Within r²SCAN+U, SnFeCo₂O₆ [R3, No. 146] is found to have a mean Bader basin volume (Co) of 8.2 Å³, a mean Bader basin volume (Fe) of 7.7 Å³, a mean Bader basin volume (Sn) of 10.2 Å³ and a mean Bader basin volume (O) of 11.5 Å³.